Hg2Zr5N4 (R-3m); r²SCAN; volume of the unit cell (hexagonal axes, 33 atoms): 487.4 Å³
rock-salt sodium fluoride (Fm$\bar{3}$m); PBEsol; volume of the unit cell: 100.3 Å³; number of atoms in the cell: 8; volume per atom: 12.53 Å³